Computed values

Q: What does r2SCAN meta-GGA give for Ta8VMo [Cm]?
A: The V–neighbour distance averaged over the 8 closest atoms is 2.800 Å and the Ta–neighbour distance averaged over the 8 closest atoms is 2.829 Å.